Calculated properties

Compound & Space group & Case & Functional & Remark & Formation energy with the Fermi level at midgap [eV] \\
\hline
ScWN3 & R3c & Sc vacancy (V(Sc)), chemical potentials set by the host's decomposition products & r²SCAN with HSE06 band edges & further charges may be stable & 2.66 \\
Na4HgP2 & R-3m & interstitial Hg (Hg(i)), in the growth regime where the defect forms most readily & r²SCAN+rVV10 with HSE06 band edges & - & 0.60 \\
Mg2Zn3SeS4 & I-4m2 & Al atom occupying a Zn lattice site (Al(Zn)), Wyckoff position 2a at (0, 0, 0), chemical potentials most favourable to the defect & r²SCAN with HSE06 band edges & - & -0.45 \\
GaS & R-3m & As on S's site, in the growth that favours it most & r²SCAN+rVV10 with HSE06 band edges & - & 0.72 \\
MgBeSn2P4 & I-4 & Mg vacancy (V(Mg)), in the growth regime where the defect forms most readily & r²SCAN with HSE06 band edges & further charges may be stable & 2.29 \\
Ba4B2ON4 & Cmce & antisite N on the B sublattice (N(B)), in the growth regime where the defect forms most readily & r²SCAN with HSE06 band edges & further charges may be stable & 1.44 \\
SrY2Si3O10 & P-1 & antisite Y on the Sr sublattice (Y(Sr)), in the growth regime where the defect forms most readily & r²SCAN with HSE06 band edges & - & -0.50 \\
Ag3BiO3 & I41 & interstitial H, in equilibrium with the phases into which the crystal would decompose & r²SCAN with HSE06 band edges & further charges may be stable & 1.17 \\
Ag4SiO4 & P42/n & Si vacancy (V(Si)), chemical potentials set by the host's decomposition products & r²SCAN with HSE06 band edges & further charges may be stable & 3.65 \\
AlTaO4 & C2/m & Ta vacancy, in the growth that favours it most & r²SCAN with HSE06 band edges & - & 6.51 \\
coesite (SiO2) & C2/c & Cu interstitial defect (Cu(i)), in the growth regime where the defect forms most readily & r²SCAN with HSE06 band edges & further charges may be stable & 3.24 \\
Ag2InGaSe4 & I-4 & Er on Ag's site, site 2a at 0 0 0, in the growth that favours it most & r²SCAN+rVV10 with HSE06 band edges & further charges may be stable & 1.50 \\
Ge5Si11 & P1 & As atom occupying a Ge lattice site (As(Ge)), Wyckoff position 1a at (0.0, 0.87, 0.37), chemical potentials most favourable to the defect & r²SCAN with HSE06 band edges & further charges may be stable & 0.47 \\
Ba(PF6)F & P-1 & H interstitial defect (H(i)), in the growth regime where the defect forms most readily & r²SCAN with HSE06 band edges & - & 1.36 \\
La3Mo4O16F & P-1 & Zr atom occupying a La lattice site (Zr(La)), 2i site at (0.22, 0.72, 0.38), under the growth conditions most favorable for the defect & r²SCAN with HSE06 band edges & further charges may be stable & 0.34 \\
chalcopyrite BeSnAs2 & I-42d & Cr atom occupying a Sn lattice site (Cr(Sn)), in the growth regime where the defect forms most readily & r²SCAN with HSE06 band edges & - & 1.22 \\